{"compound": "B10Rh14Sr5", "space_group": "No. 69", "method": "DFT (PBEsol)", "ħω_p,a [eV]": 2.8, "ω_p (E ∥ b) [eV]": 2.3, "c-axis plasma frequency [eV]": 2.1}
{"compound": "Al4CoSc2Si2", "space_group": "No. 139", "method": "r2SCAN meta-GGA", "plasma energy ħω_p [eV]": 3.0, "⟨v_F²⟩^(1/2) [×10⁶ m/s]": 0.51, "logarithmic moment ω_ln of the Eliashberg function [meV]": 27, "coupling-weighted RMS phonon energy [meV]": 30, "product λ⟨ω²⟩ of electron-phonon coupling strength and mean-square phonon energy [meV²]": 150, "λ-weighted median phonon energy [meV]": 27}
{"compound": "Al5Ba3", "space_group": "No. 194", "method": "r2SCAN meta-GGA", "ħω_p,a [eV]": 2.2, "c-axis plasma frequency [eV]": 2.9}
{"compound": "AuGe2PtSc2", "space_group": "No. 156", "method": "PBEsol+SOC", "plasma energy ħω_p [eV]": 3.5, "⟨v_F²⟩^(1/2) [×10⁶ m/s]": 0.52, "logarithmic moment ω_ln of the Eliashberg function [meV]": 14, "coupling-weighted RMS phonon energy [meV]": 18, "product λ⟨ω²⟩ of electron-phonon coupling strength and mean-square phonon energy [meV²]": 89, "λ-weighted median phonon energy [meV]": 14}